Computed values

r2SCAN predicts that SnBaSi2O6 (space group Cmcm) has a C11 of 186 GPa, a C12 of 30.4 GPa, a C13 of 44.8 GPa, a C22 of 123 GPa, a C23 of 30.2 GPa and a C33 of 218 GPa.

r2SCAN predicts that NbTa3S6 (space group P6322) has a C11 of 223 GPa, a C12 of 58.8 GPa, a C13 of 58.0 GPa, a C33 of 188 GPa and a C44 of 75.3 GPa.

r²SCAN+U predicts that Er2CoS2O14Te2 (space group P-1) has a C44 of 42.0 GPa, a C55 of 42.8 GPa, a C66 of 27.1 GPa, a C14 of 4.7 GPa, a C15 of -12.9 GPa and a C16 of 17.9 GPa.

r²SCAN+rVV10 and r²SCAN gives ZnHgTe2 (space group Pmn21) a C44 of 14.6 GPa, a C55 of 14.4 GPa and a C66 of 16.6 GPa.

r2SCAN gives Al4Sb2O9 (space group Pbam) a C44 of 95.8 GPa, a C55 of 72.2 GPa and a C66 of 103 GPa.

r²SCAN+rVV10 gives CsRb2TlBr4 (space group P2/m) a C11 of 25.7 GPa, a C12 of 9.3 GPa, a C13 of 14.8 GPa, a C22 of 25.4 GPa, a C23 of 14.8 GPa and a C33 of 20.7 GPa.

r2SCAN gives MnPd2Ag (space group P4/mmm) a C11 of 190 GPa, a C12 of 87.4 GPa, a C13 of 129 GPa, a C33 of 165 GPa, a C44 of 71.1 GPa and a C66 of 48.4 GPa.

r2SCAN predicts that MgAg7F12 (space group R-3) has a C15 of -2.7 GPa.

r²SCAN+rVV10 gives GaSe2 (space group P1) a C45 of -0.8 GPa, a C46 of -6.5 GPa and a C56 of -7.7 GPa.

r2SCAN predicts that Sc4NS2 (space group Cmmm) has a C44 of 61.1 GPa, a C55 of 96.4 GPa and a C66 of 61.2 GPa.

r2SCAN predicts that Al4FeSr (space group Pmma) has a C44 of 57.8 GPa, a C55 of 34.4 GPa and a C66 of 79.7 GPa.

r2SCAN predicts that GaCo3Y4 (space group Pmm2) has a C44 of 21.5 GPa, a C55 of 31.6 GPa and a C66 of 39.8 GPa.

r²SCAN+rVV10 predicts that IrAuTe4 (space group P2/m) has a C46 of -12.7 GPa.

r²SCAN+U gives CoBa2F6 (space group P-1) a C45 of 0.1 GPa, a C46 of -0.1 GPa and a C56 of 0.2 GPa.

r2SCAN gives Rb2TiP2O8 (space group P-3) a C11 of 90.7 GPa, a C12 of 8.1 GPa, a C13 of 35.2 GPa, a C33 of 85.1 GPa, a C44 of 14.3 GPa and a C14 of 3.3 GPa.

r2SCAN gives MgAu4Zn2 (space group I4/mmm) a C11 of 97.7 GPa, a C12 of 97.7 GPa, a C13 of 103 GPa, a C33 of 164 GPa, a C44 of 39.9 GPa and a C66 of 53.6 GPa.